Simulation summary

formula  space group  functional  result
RaCe2MnS5  I4/mcm  r²SCAN  band center ε_3p − E_VBM of occupied S states -3.18 eV
AuCeBaTeSe2  Cmcm, no. 63  r2SCAN+rVV10  band center ε_5d − E_VBM of occupied Au states -4.48 eV; Te 5s PDOS per atom integrated over occupied states 1.7; band center ε_5s − E_VBM of occupied Te states -11.49 eV; Te 5p PDOS per atom integrated over occupied states 4.7; band center ε_5p − E_VBM of occupied Te states -2.96 eV; Se 4p PDOS per atom integrated over occupied states 4.9
Sr2RbSbCl8  P2/m, no. 10  r2SCAN+rVV10  band center ε_3p − E_VBM of occupied Cl states -1.93 eV
Rb3USb3Se8  R-3m  r2SCAN+rVV10  band center ε_5s − E_VBM of occupied Sb states -8.29 eV; Sb 5p PDOS per atom integrated over occupied states 2.3; Se 4p PDOS per atom integrated over occupied states 4.7; band center ε_4p − E_VBM of occupied Se states -2.50 eV
ZrCrAgS4  Cm, no. 8  r²SCAN  band center ε_3p − E_VBM of occupied S states -2.99 eV
BiTlCs2  P2_1/m, no. 11  r2SCAN+rVV10  band center ε_6s − E_VBM of occupied Bi states -9.81 eV; Bi 6p PDOS per atom integrated over occupied states 4.0; band center ε_6p − E_VBM of occupied Bi states -0.93 eV
LaSrRbBr6  P-31c, no. 163  r2SCAN+rVV10  band center ε_4p − E_VBM of occupied Br states -0.82 eV
TlRb3Te4  Immm, no. 71  r2SCAN+rVV10  band center ε_5s − E_VBM of occupied Te states -10.37 eV; Te 5p PDOS per atom integrated over occupied states 4.6; band center ε_5p − E_VBM of occupied Te states -1.68 eV
AuLaBaTe2Se  Cmcm, no. 63  r2SCAN+rVV10  band center ε_5d − E_VBM of occupied Au states -3.83 eV; Te 5s PDOS per atom integrated over occupied states 1.8; band center ε_5s − E_VBM of occupied Te states -10.57 eV; Te 5p PDOS per atom integrated over occupied states 4.8; band center ε_5p − E_VBM of occupied Te states -2.05 eV; Se 4p PDOS per atom integrated over occupied states 4.9
KSnI2Br  P21/m  r2SCAN+rVV10  band center ε_5p − E_VBM of occupied I states -2.03 eV; Br 4p PDOS per atom integrated over occupied states 5.5; band center ε_4p − E_VBM of occupied Br states -2.27 eV
NpRb2I2Br4  I4/mmm, no. 139  r2SCAN+U  band center ε_5p − E_VBM of occupied I states -0.90 eV; Br 4p PDOS per atom integrated over occupied states 5.4; band center ε_4p − E_VBM of occupied Br states -1.51 eV
Cu4Sn7S16  R3m  r²SCAN  band center ε_3p − E_VBM of occupied S states -3.76 eV
ThRbSe2Cl  P2_1/m, no. 11  r2SCAN+rVV10  band center ε_4p − E_VBM of occupied Se states -0.96 eV; Cl 3p PDOS per atom integrated over occupied states 5.5; band center ε_3p − E_VBM of occupied Cl states -2.46 eV
Cs2PaI4Br2  C2/m  r2SCAN+rVV10  band center ε_5p − E_VBM of occupied I states -2.67 eV; Br 4p PDOS per atom integrated over occupied states 5.3; band center ε_4p − E_VBM of occupied Br states -3.34 eV
YBa2CsBr8  P2/m, no. 10  r2SCAN+rVV10  band center ε_4p − E_VBM of occupied Br states -1.33 eV
SnK2P2  Ibam, no. 72  r2SCAN+rVV10  band center ε_3p − E_VBM of occupied P states -1.52 eV